Computed values

According to r2SCAN, monoclinic Pb₂(C₂O₄)Cl₂ in C2/m, monoclinic has a vibrational free energy (50 K) of 79 meV/atom, a vibrational free energy (100 K) of 75 meV/atom, a vibrational free energy (200 K) of 58 meV/atom, a vibrational free energy (298 K) of 33 meV/atom, a vibrational free energy (600 K) of -78 meV/atom and a vibrational free energy (1000 K) of -277 meV/atom.
According to r2SCAN, hexagonal LuGaO₃ in P6₃cm, hexagonal has a mean phonon frequency (Lu) of 143 cm-1, a mean phonon frequency (Ga) of 238 cm-1 and a mean phonon frequency (O) of 452 cm-1.
At the r2SCAN with HSE06 band edges level, a Be-on-B substitution (Be_B) in rhombohedral BaAl₂O(BO₃)₂ in R32, rhombohedral (at the defect's most favorable μ limit) (remark: further charges may be stable) shows a formation energy with Fermi level in mid gap of 1.03 eV.
According to r2SCAN, YS2 in C2/m has a density of 3.69 g/cm³, an energy above competing phases of 3 meV/atom and a cohesive energy of 5.34 eV/atom. When YS2 (phase not stated) is measured, the density is 4.35 g/cm³ (x-ray).
According to r2SCAN, monoclinic MnCo₂Ni₈ in C2/m, monoclinic has a plasma frequency of 5.30 eV, a rms Fermi velocity of 3.94 ×10⁵ m/s, a resistivity times mean free path of 10.6 ×10⁻¹⁶ Ω m², a lowest plasma frequency of 5.04 eV, a highest plasma frequency of 5.57 eV and a resistivity times mean free path along best axis of 9.86 ×10⁻¹⁶ Ω m².
At the r2SCAN + SOC level, tetragonal VCo₆Ga in P4/mmm, tetragonal shows an orbital moments (spins along c, V) of -0.019 μB and an orbital moments (spins along a, V) of -0.016 μB.
According to PBEsol+DMFT, tetragonal CoNi₂Ga in P4/mmm, tetragonal (-3% biaxial strain in (001), no Poisson relaxation) has a largest lasting moment of a d shell in the paramagnet of 0.830 μB, a largest instantaneous moment of a d shell of 1.551 μB and a mass enhancement of the quasiparticles of 2.126.
At the r2SCAN level, Ti4InGa5 in P4/m shows a reflectance (450 nm) of 50 %, a reflectance (550 nm) of 50 %, a reflectance (633 nm) of 50 % and a reflectance (650 nm) of 51 %.
At the r2SCAN + SOC level, AlSiCN in P3m1 shows a valence spin splitting of 0.00 meV and a conduction spin splitting of 0.00 meV.
According to r2SCAN, Sc3AlO6 in R3 has a magnetic moment of 0.00 μB per atom.
At the r2SCAN level, rhombohedral Ca₃Au₈In in R3m, rhombohedral shows a reflectance (450 nm) of 55 %, a reflectance (550 nm) of 55 %, a reflectance (633 nm) of 67 % and a reflectance (650 nm) of 69 %.
According to r2SCAN+rVV10, NaHoCl4 in P2/c has a field gradient Vzz (Na) of -0.38 ×10²¹ V/m², a field gradient's asymmetry (Na) of 0.18, a quadrupole coupling size (Na) of 0.962 MHz and a highest NQR line (Na) of 0.483 MHz.
According to optB88-vdW, tetragonal CoSi₂ in I4/mcm, tetragonal (P = 6 GPa) has a lowest optical phonon at the zone centre (negative if imaginary) of 180.6 cm⁻¹.
According to r2SCAN, orthorhombic NaCuSnO₃ in Pnma, orthorhombic has a quadrupole coupling size (Cu) of 46.9 MHz, a highest NQR line (Cu) of 23.5 MHz, a field gradient Vzz (Sn) of 9.94 ×10²¹ V/m² and a field gradient's asymmetry (Sn) of 0.89.
At the r2SCAN+rVV10 level, trigonal BiTeBr in P3m1, trigonal shows a field gradient Vzz (Br) of 3.86 ×10²¹ V/m², a field gradient's asymmetry (Br) of 0.00, a quadrupole coupling size (Br) of 28.8 MHz and a highest NQR line (Br) of 14.4 MHz.
According to r2SCAN+U+rVV10, hexagonal Tl₃W₂Cl₉ in P6₃/mmc, hexagonal has an electrons per atom (filled shells, Tl 6s) of 2.0, a band centre from the valence band top (filled shells, Tl 6s) of -3.72 eV, an electrons per atom (filled shells, Tl 6p) of 0.7, an electrons per atom (filled shells, W 5d) of 4.5, a band centre from the valence band top (filled shells, W 5d) of -2.82 eV and an electrons per atom (filled shells, Cl 3p) of 5.4.